Calculated properties

Formula, Symmetry, System, Functional, Result
V0.25Ti0.75O2, Pmma, random substitutional alloy, r²SCAN+U, average sphere-integrated spin moment magnitude per V atom 0.79 Bohr magnetons
GdTa0.375Nb0.625O4, C2/c, random substitutional alloy, r²SCAN, average sphere-integrated spin moment magnitude per Gd atom 6.88 Bohr magnetons